We ran DFT (r2SCAN) on crystalline AuPt on amorphous ZrO2 with 2 O/nm² between them (remark: a learned potential made the glass; this method failed its lab check) and found that its effective work function is 5.629 eV.
When CaPb on amorphous Al2O3 is calculated with DFT (r2SCAN) (remark: a learned potential made the glass; this method failed a lab check: effective work function on HfO₂), the effective work function is 3.36 eV.
We ran DFT (r2SCAN) on amorphous Al2O3 with an AlPt overlayer (remark: a learned potential made the glass; this method failed a lab check: effective work function on HfO₂) and found that its effective work function is 4.29 eV.
We ran DFT (r2SCAN) on amorphous Al2O3 with a crystalline NbZrN2 overlayer, interfacial oxygen 7 nm⁻² (remark: a learned potential made the glass; this method failed its lab check) and found that its effective work function is 5.166 eV.
When amorphous SiO2 with a Tl overlayer is calculated with DFT (r2SCAN) (remark: a learned potential made the glass), the effective work function is 3.596 eV, the work function of the metal surface exposed by separating the interface is 3.435 eV and the unrelaxed W_sep is 0.140 J m-2.
When amorphous HfO2 with a crystalline TaW overlayer is calculated with DFT (r2SCAN) (remark: a learned potential made the glass; this method failed its lab check), the effective work function is 3.893 eV.
We ran DFT (r2SCAN) on crystalline W3TiN4 on amorphous HfO2 with 7 O/nm² between them (remark: a learned potential made the glass; this method failed its lab check) and found that its effective work function is 5.115 eV.
When amorphous HfO2 with a Hf3Al overlayer is calculated with DFT (r2SCAN) (remark: a learned potential made the glass; this method failed a lab check: effective work function on HfO₂), the effective work function is 3.527 eV.
When amorphous HfO2 with a Pb3Ir overlayer is calculated with DFT (r2SCAN) (remark: a learned potential made the glass; this method failed a lab check: effective work function on HfO₂), the effective work function is 4.17 eV.
When amorphous HfSiO4 with a largely disordered TlW overlayer, interfacial oxygen 2 nm⁻² is calculated with DFT (r2SCAN) (remark: a learned potential made the glass; this method failed its lab check), the effective work function is 4.330 eV.
We ran DFT (r2SCAN) on crystalline Ti3ScN4 on amorphous ZrO2 with 7 O/nm² between them (remark: a learned potential made the glass; this method failed its lab check) and found that its effective work function is 3.775 eV.
We ran DFT (r2SCAN) on amorphous ZrO2 with a W3Al overlayer (remark: a learned potential made the glass; this method failed a lab check: effective work function on HfO₂) and found that its effective work function is 3.97 eV.
When amorphous ZrO2 with an AgTi overlayer is calculated with DFT (r2SCAN) (remark: a learned potential made the glass; this method failed a lab check: effective work function on HfO₂), the effective work function is 3.826 eV.
When amorphous ZrO2 with a Ru3Tc overlayer is calculated with DFT (r2SCAN) (remark: a learned potential made the glass; this method failed a lab check: effective work function on HfO₂), the effective work function is 4.37 eV.
When amorphous HfO2 with a crystalline Ag3Ti overlayer is calculated with DFT (r2SCAN) (remark: a learned potential made the glass; this method failed its lab check), the effective work function is 3.786 eV.
We ran DFT (r2SCAN) on amorphous HfO2 with a crystalline Mo3Os overlayer, interfacial oxygen 4.5 nm⁻² (remark: a learned potential made the glass; this method failed its lab check) and found that its effective work function is 4.449 eV.
We ran DFT (r2SCAN) on Ti3Mn on amorphous ZrO2 (remark: a learned potential made the glass; this method failed a lab check: effective work function on HfO₂) and found that its effective work function is 3.79 eV.
When amorphous Al2O3 with a crystalline TaTiN2 overlayer is calculated with DFT (r2SCAN) (remark: a learned potential made the glass; this method failed its lab check), the effective work function is 5.395 eV.
We ran DFT (r2SCAN) on amorphous HfO2 with a crystalline Zr3HfC4 overlayer, interfacial oxygen 7 nm⁻² (remark: a learned potential made the glass; this method failed its lab check) and found that its effective work function is 3.556 eV.
When amorphous SiO2 with a Be3Al overlayer is calculated with DFT (r2SCAN) (remark: a learned potential made the glass), the effective work function is 3.83 eV, the work function of the metal surface exposed by separating the interface is 4.20 eV and the unrelaxed W_sep is 1.20 J m-2.
We ran DFT (r2SCAN) on amorphous HfO2 with a crystalline Ta3ZrC4 overlayer, interfacial oxygen 4.5 nm⁻² (remark: a learned potential made the glass; this method failed its lab check) and found that its effective work function is 3.817 eV.
We ran DFT (r2SCAN) on amorphous Al2O3 with a crystalline TiC overlayer, interfacial oxygen 4.5 nm⁻² (remark: a learned potential made the glass; this method failed its lab check) and found that its effective work function is 3.480 eV.
We ran DFT (r2SCAN) on amorphous ZrO2 with a largely disordered Lu3Pt overlayer, interfacial oxygen 4.5 nm⁻² (remark: a learned potential made the glass; this method failed its lab check) and found that its effective work function is 3.298 eV.
When amorphous HfO2 with a crystalline AlTi overlayer is calculated with DFT (r2SCAN) (remark: a learned potential made the glass; this method failed its lab check), the effective work function is 3.766 eV.
We ran DFT (r2SCAN) on amorphous HfSiO4 with a crystalline Ti3TaN4 overlayer, interfacial oxygen 4.5 nm⁻² (remark: a learned potential made the glass; this method failed its lab check) and found that its effective work function is 5.584 eV.
When amorphous Al2O3 with a crystalline Ti3ZrN4 overlayer, interfacial oxygen 4.5 nm⁻² is calculated with DFT (r2SCAN) (remark: a learned potential made the glass; this method failed its lab check), the effective work function is 4.820 eV.